First-principles data

- monoclinic LaPd₃P₂ in #12: DFT-r2SCAN mass density 8.31 g/cc, formation energy with respect to competing phases 20 meV atom⁻¹, cohesive energy per atom 4.83 eV per atom, DOS at the Fermi level 0.42 per eV per atom
- orthorhombic HfCoP in #62: r²SCAN + SOC (remark: The undoped crystal's own electrons and holes change the coefficient by 10 μV/K or more up to 10²¹ per cm³ at 300 K, up to 10²¹ at 600 K and up to 10²¹ at 900 K, and the second set's often at heavier doping and lower temperature too. Those values, of which some even have their sign reversed, hang on the overlap, and on giving electrons and holes the same relaxation time. r2SCAN can close a real gap. HSE06 gives these bands no gap) undoped conductivity σ along lattice vector c divided by scattering time τ at room temperature 14 ×10¹⁸ per Ω m s, undoped conductivity σ along lattice vector c divided by scattering time τ at 600 K 23 ×10¹⁸ per Ω m s, undoped conductivity σ along lattice vector c divided by scattering time τ at 900 K 32 ×10¹⁸ per Ω m s